Calculated properties

GGA-PBEsol predicts that tetragonal CaNSbSr2 in P4/mmm (remark: doubtful: the cell and its end members may not have kept one structure) has an excess enthalpy over a mechanical mixture of Pm-3m Ca3NSb and Pm-3m Sr3NSb of 13.86 meV per atom.